{"formula": "Tl5Cl3Br2", "sg": "C2/m", "case": "(010) surface, 6.6 Å film", "xc": "PBEsol", "calculated minimum vertical band gap [eV]": 2.617}